First-principles data

formula & symmetry & method & result \\
\hline
rhombohedral B2 Cr1 O6 Y1 & No. 148 & DFT-PBE & unit cell volume (hexagonal axes) 312.0 Å³; number of formula units Z 3 \\
Pt3Ga2Al3Si & Imm2 & DFT-PBEsol & unit cell volume 303.1 Å³; number of atoms in the cell 18 \\
orthorhombic Ni3 Pb1 Zn3 & No. 63 & DFT-r2SCAN & cell volume (Z = 4) 402.9 Å³ \\
orthorhombic Al2 Ni1 & No. 65 & SevenNet-l3i5 (machine-learned potential) & volume of the unit cell 158.8 Å³; number of atoms in the cell 12; volume per atom 13.23 Å³ \\